First-principles data

At the DFT (PBEsol) level, Al$_{7}$Zr$_{18}$N$_{12}$ (Pmma, #51) shows a cell volume of 1060 Å³ and a number of formula units Z of 2.
According to SevenNet-0 (machine-learned potential), NiPt (R$\bar{3}$m, #166) has a cell volume (hexagonal axes, Z = 3) of 81.01 Å³.
According to DFT (PBEsol), PbAl$_{2}$ZrO$_{6}$ (P4/mmm, #123) has a cell volume of 101.9 Å³ and a number of atoms in the cell of 10.
At the DFT (PBEsol) level, KB$_{6}$ (Pm$\bar{3}$m, #221) shows a cell volume of 73.99 Å³ and a number of atoms in the cell of 7.
At the r²SCAN+D3(BJ) level, VPt$_{2}$Se$_{3}$Te$_{3}$ (P3m1, #156) shows a cell volume of 206.0 Å³ and a number of formula units Z of 1.
According to DFT (r2SCAN), Ba$_{3}$SrSeTe$_{3}$ (Amm2, #38) has a cell volume of 650.9 Å³, a number of formula units Z of 2 and a volume per atom of 40.68 Å³.
At the DFT (PBEsol) level, Sr$_{6}$TiO$_{8}$ (Fm$\bar{3}$m, #225) shows a cell volume of 993.2 Å³ and a number of formula units Z of 4.
At the PET-OMat-S (machine-learned potential) level, ZnMoF$_{6}$ (R$\bar{3}$, #148) shows a cell volume (hexagonal axes, Z = 3) of 348.7 Å³.
According to SevenNet-0 (machine-learned potential), Pb2HfRuO6 (No. 107) has a cell volume (20 atoms) of 272.4 Å³.
At the DFT (LDA) level, NaLiS (F$\bar{4}$3m, #216) shows a cell volume (Z = 4) of 221.4 Å³.
At the PET-MAD-S 1.6 (machine-learned potential) level, MgAl$_{7}$ (R$\bar{3}$m, #166) shows a cell volume (hexagonal axes, Z = 3) of 398.7 Å³.
At the DFT (r2SCAN) level, Ti$_{3}$BO (Cmcm, #63) shows a cell volume (Z = 4) of 229.2 Å³ and a volume per atom of 11.46 Å³.
At the DFT (PBEsol) level, Y$_{2}$BiSe (Fd$\bar{3}$m, #227) shows a cell volume of 1695 Å³ and a number of formula units Z of 16.
At the HSE03 level, ZrTaAlC (Cm) shows a cell volume (24 atoms) of 373.7 Å³.
At the DFT (r2SCAN) level, Ba4Ir (I41/amd) shows a cell volume (Z = 4) of 960.2 Å³ and a volume per atom of 48.01 Å³.
According to PET-OMat-S (machine-learned potential), NaLi2P (Fm-3m) has a cell volume of 243.4 Å³ and a number of formula units Z of 4.
According to DFT (PBEsol), In$_{2}$Au$_{2}$Ag (P$\bar{3}$m1, #164) has a cell volume of 103.2 Å³, a number of formula units Z of 1 and a volume per atom of 20.65 Å³.
According to DFT (PBEsol), SrHfSb$_{2}$Te$_{2}$ (P4mm, #99) has a cell volume (6 atoms) of 165.6 Å³.
At the r²SCAN+rVV10 level, Tl$_{6}$MgI$_{2}$Br$_{6}$ (Fm$\bar{3}$m, #225) shows a cell volume (Z = 4) of 2360 Å³.
According to DFT (PBEsol), RbTaF$_{3}$ (Pm$\bar{3}$m, #221) has a cell volume of 78.84 Å³ and a number of formula units Z of 1.
According to DFT (r2SCAN), VB$_{3}$ (C2/m, #12) has a cell volume (16 atoms) of 123.3 Å³.
At the DFT (PBEsol) level, Au3In4 (C2/m) shows a cell volume (Z = 2) of 314.4 Å³ and a volume per atom of 22.46 Å³.
According to DFT (PBE), Mg$_{5}$Ag$_{9}$Ga$_{6}$ (I$\bar{4}$, #82) has a cell volume of 716.8 Å³ and a number of formula units Z of 2.
According to DFT (r2SCAN), Cs$_{5}$ReO$_{6}$ (C2/m, #12) has a cell volume of 526.6 Å³ and a number of atoms in the cell of 24.